Simulation summary

HfSiO4 (I4_1/amd, no. 141), -1% biaxial strain in the (100) plane by r2SCAN+SOC → energy relative to the unstrained cell 3.967 meV/atom, mean in-plane stress, positive in tension -6.016 GPa